formula & symmetry & system & method & remark & result & expt. \\
\hline
Sn$_{4}$Sb$_{3}$Se & Cmmm & - & r2SCAN+rVV10 & - & shear modulus 29.1 GPa; Young's modulus 75.1 GPa; Poisson ratio 0.29; density 6.85 g/cm³; hydrostatic bulk modulus 59.8 GPa; universal anisotropy index 1.4 & - \\
La6Al2C & Fm-3m & - & DFT-r2SCAN & - & shear modulus 27.9 GPa; Young's modulus 67.8 GPa; Poisson ratio 0.22; density 5.63 g/cm³; hydrostatic bulk modulus 39.9 GPa; universal anisotropy index 0.01 & - \\
HfTiAsP & P$\bar{3}$m1 & - & DFT-PBEsol & - & energy of formation -1.22 eV per atom & - \\
K$_{3}$In(AsO$_{4}$)$_{2}$ & C2/m & - & DFT-r2SCAN & - & mean Bader charge (K) 0.87 e; mean Bader charge (In) 2.09 e; mean Bader charge (As) 2.79 e; mean Bader charge (O) -1.28 e & - \\
CuZn2(AsO4)2 & P-1 & - & r2SCAN+U & - & density 5.03 g/cm³; energy above competing phases -16 meV/atom & density 5.1 g/cm³ (stranskiite, single crystal, from X-ray cell) \\
Sr$_{3}$Al$_{2}$TiO$_{9}$ & P$\bar{3}$m1 & - & DFT-HSE06 & - & calculated gap of one spin 5.21 eV & - \\
Ba3Sr5Ti8O24 & P4/mmm & - & DFT-r2SCAN & - & distance to the next valence band 0.00 eV & - \\
amorphous 61MgO·39SiO$_{2}$ & - & - & DFT-r2SCAN & a learned potential made the glass & formation energy -2.927 eV/atom & - \\
Zn2SnS4 & P-42m & - & DFT-PBEsol & - & hole mass (harmonic mean over directions) 0.425 m_e; median energy of the optical transitions 5.460 eV & - \\
VCo & Pm-3m & +1.5% uniaxial strain along [111] & DFT-PBEsol & - & net moment 0.93 μB per atom & - \\
NaI$_{3}$O$_{8}$ & P$\bar{4}$ & - & DFT-r2SCAN & - & gap slope with pressure -71.2 meV/GPa; calculated gap slope with log volume 1.35 eV; calculated least direct gap slope with log volume 1.37 eV; hydrostatic bulk modulus 18.9 GPa & - \\
BaCaAs2 & P-6m2 & electrons & r2SCAN + SOC & The undoped crystal's own electrons and holes change the coefficient by 10 μV/K or more up to 10¹⁸ per cm³ at 300 K, up to 10¹⁹ at 600 K and up to 10¹⁹ at 900 K, and the second set's often at heavier doping and lower temperature too. Those values hang on the gap, and on giving electrons and holes the same relaxation time. r2SCAN usually makes a gap too narrow. HSE06 gives these bands a gap of 0.44 eV & Seebeck coefficient at 600 K (doping 1e+18 per cm³) -149 μV/K; Seebeck coefficient at 600 K (doping 1e+19 per cm³) -204 μV/K; Seebeck coefficient at 600 K (doping 1e+20 per cm³) -115 μV/K & - \\